compound; symmetry; system; theory; result
2H-strontium nickelate (11-20) surface; -; top layer O, then SrNiO; r2SCAN+U; outward shift δz of outer O atoms with respect to mid-slab -0.12 Å
SrMnGe (0 0 1) surface; No. 129; top layer Sr, then Ge; DFT-r2SCAN; outward shift δz of outer Sr atoms with respect to mid-slab 0.02 Å
CaRh2In2; P4/mbm; (100) surface, ending in half a plane of Ca over RhIn; DFT-r2SCAN; outward shift δz of outer Ca atoms with respect to mid-slab -0.18 Å
Pr3Tl5 (1 1 0) surface; No. 63; top layer Tl, then Pr; DFT-r2SCAN; outward shift δz of outer Tl atoms with respect to mid-slab -0.24 Å
Ni9AlB8 (0 0 1) surface; No. 63; top layer a half-occupied layer of Ni, then 2 B; DFT-r2SCAN; outward shift δz of outer Ni atoms with respect to mid-slab -0.41 Å
NiIrO4; Cmmm; (100) surface, ending in O over NiIrO2; DFT-r2SCAN; outward shift δz of outer O atoms with respect to mid-slab 0.04 Å
C6H6CdN8O4 (0 0 1) surface; No. 15; top layer O (out of CO2N2), then CON2 (out of CO2N2), H, CNH, NH, CdC2, NH, CNH, H and CO2N2; r2SCAN+rVV10; outward shift δz of outer O atoms with respect to mid-slab -1.19 Å
HoPtAl (1 0 1) surface; No. 62; top layer HoPt, then Ho; DFT-r2SCAN; "outward shift δz of outer Pt atoms with respect to mid-slab -0.27 Å; outward shift δz of outer Ho atoms with respect to mid-slab -0.08 Å"
Sr4Te3Se (0 1 0) surface; No. 13; top layer Sr2Te2, then Sr2TeSe; r2SCAN+rVV10; "outward shift δz of outer Sr atoms with respect to mid-slab -0.18 Å; outward shift δz of outer Te atoms with respect to mid-slab 0.06 Å"
In7GaP8 (1 0 0) surface; No. 216; top layer a half-occupied layer of In, then 4 P; r2SCAN+rVV10; outward shift δz of outer In atoms with respect to mid-slab -1.11 Å
Mg5TeSe4 (0 0 1) surface; No. 119; top layer a half-occupied layer of Te, then Mg; r2SCAN+rVV10; outward shift δz of outer Te atoms with respect to mid-slab 0.22 Å
SrFe3(P2O7)2 (0 1 0) surface; No. 14; top layer O (out of FeO2), then O, P, O, FeO (out of FeO2) and O; r2SCAN+U; outward shift δz of outer O atoms with respect to mid-slab 0.20 Å
Ba3Al2Si2 (0 0 1) surface; No. 71; top layer Ba, then Si; DFT-r2SCAN; outward shift δz of outer Ba atoms with respect to mid-slab 0.02 Å
baddeleyite-type TiO2; P21/c; (001) surface, ending in O over O and Ti; DFT-r2SCAN; outward shift δz of outer O atoms with respect to mid-slab -0.05 Å
PbZrO3; Pbam; (010) surface, ending in 2 O over O; DFT-r2SCAN; outward shift δz of outer O atoms with respect to mid-slab -0.40 Å
LuNiSn4 (1 3 0) surface; No. 65; top layer a half-occupied layer of Sn, then Sn and Sn; DFT-r2SCAN; outward shift δz of outer Sn atoms with respect to mid-slab 0.30 Å